Calculated properties

When cobalt platinum oxide (CoPtO₂) in #194 is calculated with r2SCAN meta-GGA, the net moment is 0.00 μB/formula unit.